crystal & space group & case & functional & result & experiment \\
\hline
PdSn4 & Ccce & - & PBE & G 21 GPa; Young's modulus 56 GPa & - \\
NiAs-type SnPt & P6$_{3}$/mmc, hexagonal & - & LDA & density of states within about 0.2 eV of the Fermi energy 0.383 states/eV per atom; average v$_{F}$ 9.315 10⁵ m/s & - \\
AlPb$_{3}$F$_{9}$ & R$\bar{3}$, rhombohedral & - & r2SCAN+rVV10 & ΔH$_{f}$ -2.97 eV atom⁻¹ & - \\
Sn$_{2}$Sc$_{7}$B$_{10}$ & P$\bar{6}$m2, hexagonal & - & PBE & ΔH$_{f}$ -0.77 eV atom⁻¹ & - \\
Sn$_{2}$RbBr$_{5}$ & I4/mcm, tetragonal & - & r2SCAN+rVV10 & ρ 4.71 g cm⁻³; energy above the convex hull of competing phases -17 meV per atom; energy of cohesion 3.06 eV atom⁻¹ & - \\
TlBe$_{2}$BO$_{3}$F$_{2}$ & R32, rhombohedral & - & r2SCAN & ΔH$_{f}$ -2.78 eV atom⁻¹ & - \\
rubidium germanium bromide (RbGeBr$_{3}$) & R$\bar{3}$, rhombohedral & - & r2SCAN+rVV10 & magnetization M 0.00 Bohr magnetons per atom & - \\
Zn$_{17}$Pb$_{3}$S$_{17}$ & P3m1, trigonal & - & r2SCAN & flat-surface absorptance averaged over the solar spectrum 73 %; daylight transmittance at a film thickness of 200 nm 2 %; principal plasma energy ratio ħω_p,mid/ħω_p,max 1; optical reflectance for 555 nm light 20 %; plasmonic figure of merit −ε′/ε″ at 555 nm 0.00; polarization contrast in reflectance at 555 nm 7 points & - \\
fcc titanium & - & - & r2SCAN & λ$_{e}$-ph 1.122; electron mean free path at 300 K 1.704 nm & Ti (P63/mmc): electron–phonon coupling constant = 0.38 (empirical, from tunnelling, Tc and specific heat) \\
hexagonal lanthanum(III) hydroxide & - & - & PBEsol & magnetization M 0.00 Bohr magnetons per atom & - \\
HfTiN2 & P4/mmm & 1 + 1 superlattice & PBEsol & ρ 10.08 g cm⁻³; average nearest-neighbor distance 2.187 Å; a-axis length 3.095 Å; c-axis length 4.375 Å; mean nearest-neighbour (NN) distance of hafnium for a coordination number of 6 2.188 Å; mean nearest-neighbour (NN) distance of titanium for a coordination number of 6 2.188 Å & - \\
ZnCuCl$_{3}$ & R$\bar{3}$c, rhombohedral & - & r2SCAN+rVV10 & ρ 4.09 g cm⁻³; energy above the convex hull of competing phases 69 meV per atom; energy of cohesion 2.99 eV atom⁻¹ & - \\